Crystal, Space group, Theory, Cell volume [Å³], Number of atoms in the cell
NaAuBr3, C2/m, GGA-PBE, 645.5, 20